DFT results

tetragonal Sc₃Ag₂In intermetallic (P4/mmm, no. 123) | r²SCAN | unit cell volume (Z = 1) 124.6 Å³
C14 YOs₂ | LAK | unit-cell volume (Z = 4) 221.2 Å³
hexagonal Cd₃Y₂In₃ intermetallic (P-6m2, no. 187) | PET-OMat-S (machine-learned potential) | unit cell volume 223.0 Å³ | number of atoms in the cell 8 | volume per atom 27.88 Å³
Zr5ZnGe3 (P63/mcm) | r²SCAN | cell volume V 339.3 Å³ | number of atoms in the cell 18 | volume per atom 18.85 Å³